When Zr2Co in I4/mcm is calculated with r2SCAN0, the unit cell volume is 238.4 Å³, the number of atoms in the cell is 12 and the volume per atom is 19.87 Å³.
We ran PET-MAD-S 1.6 (machine-learned potential) on WTeMo2O12 in Cm and found that its cell volume V (Z = 2) is 443.8 Å³.
We ran DFT (LDA) on CsLuNiO$_3$ in Imm2, orthorhombic and found that its unit-cell volume (Z = 2) is 165.9 Å³.
When Sc$_2$Br$_4$ICl in Cm, monoclinic is calculated with rVV10, the unit cell volume (16 atoms) is 498.7 Å³ and the volume per atom is 31.17 Å³.